Simulation summary

Cu₉Tl₄O₈ (space group C2/m); r²SCAN+U+rVV10; ρ_calc 7.80 g/cm^3; formation energy ΔE_cp relative to the most competing phases 136 meV/atom
Ti₃GeO₈ (space group P4̄m2); HSE06+D3; formation energy per atom -2.81 eV atom⁻¹
C₂₈H₂₄Co₂N₆O₁₂ (space group P1̄); r²SCAN+rVV10; E_hull 178 meV/atom; E_coh 5.18 eV atom⁻¹; ρ_calc 1.86 g/cm^3
SrLaAlO₄ (LSAO) (space group I4mm), n-type conduction; r²SCAN + SOC; thermoelectric power at 300 K and a carrier density of 1e+18 cm⁻³ -446 μV/K; thermoelectric power at 300 K and a carrier density of 1e+19 cm⁻³ -253 μV/K; thermoelectric power at 300 K and a carrier density of 1e+20 cm⁻³ -93 μV/K; thermoelectric power at 300 K and a carrier density of 1e+21 cm⁻³ -23 μV/K